Computed values

r2SCAN+rVV10 with HSE06 band edges predicts that Er on Na's site in Cs2NaErCl6 (Fm-3m) (in the growth that favours it most) has a charge-state +2 formation energy (EF at the VB maximum) of -8.68 eV, a charge-state +1 formation energy (EF at the VB maximum) of -3.68 eV, a charge-state 0 formation energy (EF at the VB maximum) of 2.08 eV, a charge-state -1 formation energy (EF at the VB maximum) of 8.33 eV and a charge-state -2 formation energy (EF at the VB maximum) of 15.33 eV.